First-principles data

| formula | symmetry | method | remark | result |
|---|---|---|---|---|
| V3Co | Pm-3n | HISS | - | cell volume V 95.25 Å³; number of atoms in the cell 8; volume per atom 11.91 Å³ |
| In2BN3 | P3m1 | SCAN | - | unit cell volume (12 atoms) 148.2 Å³ |
| Ta3Mn8Al | P3m1 | DFT-PBE | - | unit cell volume 154.2 Å³; number of atoms in the cell 12; volume per atom 12.85 Å³ |
| lanthanum(III) molybdate | C2/c | r2SCAN+U | - | unit-cell volume (68 atoms) 1034 Å³; volume per atom 15.20 Å³ |
| ordered Ba0.4375Sr0.5625O2 | P1 | DFT-r2SCAN | - | cell volume V (48 atoms) 746.4 Å³ |
| wurtzite-stannite Ag2ZnGeS4 | - | DFT-r2SCAN | - | cell volume V (Z = 2) 343.5 Å³ |
| germanium diselenide | I4/mcm | r2SCAN+rVV10 | - | cell volume (12 atoms) 266.2 Å³ |
| beryllium aluminum silicate | P6/mcc | vdW-DF2 | - | conventional cell volume (58 atoms) 708.2 Å³ |
| PdCd | Pm-3m | AM05 | - | volume of the unit cell (Z = 1) 33.03 Å³; volume per atom 16.51 Å³ |
| orthorhombic ruthenium sesquisilicide | - | SevenNet-0+D3(BJ) (machine-learned potential) | - | unit cell volume 543.2 Å³; number of atoms in the cell 40; volume per atom 13.58 Å³ |
| Al3B2P5 | R3m | DFT-r2SCAN | - | unit cell volume (hexagonal axes, 30 atoms) 510.1 Å³; volume per atom 17.00 Å³ |
| Na2Zn3Te4 | P-43m | DFT (LDA) | - | cell volume V (Z = 1) 254.7 Å³ |
| ordered Ba0.5Ca0.5H2 | Pmc21 | DFT-r2SCAN | - | unit cell volume (12 atoms) 179.9 Å³; volume per atom 14.99 Å³ |
| NiRhO3 | R3c | DFT-r2SCAN | - | unit cell volume (hexagonal axes) 294.0 Å³; number of formula units Z 6 |
| Sr8Ag2Al | Cm | DFT-r2SCAN | - | cell volume V (22 atoms) 919.6 Å³ |
| Sc2CuO4 | P4/ncc | DFT-PBEsol | not the ground state | cell volume V 309.0 Å³; number of atoms in the cell 28 |
| MoWS2Se2 | Cm | GFN1-xTB (tight binding) | doubtful: it relaxed to a cell whose proportions differ from the given one's by over 8% | cell volume V (12 atoms) 216.7 Å³ |
| dihafnium silicide | I4/mcm | DFT-PBEsol | - | unit-cell volume 217.7 Å³; number of atoms in the cell 12 |
| La4IrTe3 | Cmmm | r2SCAN+rVV10 | - | conventional cell volume (Z = 2) 519.4 Å³ |
| ScY2AlO6 | R3 | DFT (LDA) | - | cell volume (hexagonal axes) 350.3 Å³; number of atoms in the cell 30 |
| Pd2Cd3 | P-3m1 | DFT (LDA) | - | cell volume 91.92 Å³; number of formula units Z 1; volume per atom 18.38 Å³ |
| Ca3ScAlSb4 | Cmc21 | DFT-r2SCAN | - | unit cell volume (36 atoms) 1038 Å³ |
| SbB3O6 | C2 | LAK | - | unit cell volume 222.5 Å³; number of atoms in the cell 20; volume per atom 11.12 Å³ |
| Pb3Ta4O13 | R3m | r2SCAN+rVV10 | - | volume of the conventional unit cell (hexagonal axes, 60 atoms) 879.6 Å³ |